First-principles data

DFT (r2SCAN) gives Ti<sub>4</sub>CN<sub>3</sub> [R-3m, #166] a unit cell volume (hexagonal axes) of 231.3 Å³ and a number of formula units Z of 3.
DFT (r2SCAN) predicts that LiBaInSb<sub>2</sub> [I-4m2, #119] has a unit cell volume of 303.1 Å³ and a number of atoms in the cell of 10.
DFT (PBEsol) gives Mg<sub>2</sub>Ge<sub>2</sub>As<sub>3</sub>P [C2, #5] a unit cell volume of 382.3 Å³ and a number of formula units Z of 2.
CHGNet 0.3.0 (machine-learned potential) predicts that Ce<sub>2</sub>ZrO<sub>6</sub> [I4/mmm, #139] has a unit cell volume of 230.8 Å³, a number of formula units Z of 2 and a volume per atom of 12.82 Å³.
DFT (PBEsol) gives Sc<sub>3</sub>Al<sub>2</sub>N<sub>5</sub> [R-3m, #166] a unit cell volume (hexagonal axes, 30 atoms) of 300.6 Å³ and a volume per atom of 10.02 Å³.
PET-OMAD-S (machine-learned potential) gives rock-salt LaP [Fm-3m, #225] a unit cell volume (8 atoms) of 215.4 Å³.
DFT (PBE) predicts that GeSnO4 [Cmmm] has a unit cell volume of 133.9 Å³, a number of formula units Z of 2 and a volume per atom of 11.16 Å³.
mBEEF predicts that Ca<sub>4</sub>Zr<sub>3</sub>O<sub>10</sub> [I4/mmm, #139] has a unit cell volume (Z = 2) of 481.1 Å³.
DFT (PBEsol) gives AlWO<sub>4</sub> [Pmn2<sub>1</sub>, #31] a unit cell volume of 260.6 Å³ and a number of formula units Z of 4.
DFT (r2SCAN) predicts that Ba<sub>2</sub>AlSi [Amm2, #38] has a unit cell volume (Z = 2) of 278.2 Å³ and a volume per atom of 34.78 Å³.
DFT (r2SCAN) predicts that face-centered cubic Pm has a unit cell volume of 138.1 Å³, a number of atoms in the cell of 4 and a volume per atom of 34.54 Å³.
DFT (PBE) predicts that SnCdZn2O4 [P3m1] has a unit cell volume (Z = 1) of 120.7 Å³ and a volume per atom of 15.08 Å³.